Computed values

NH₄Rb₄Mn₂Cl₉ [I-4m2]; r2SCAN+rVV10; total magnetic moment: 0.00 μB per formula unit
Na3C [P-3]; r2SCAN+rVV10; net moment: 0.00 μB/formula unit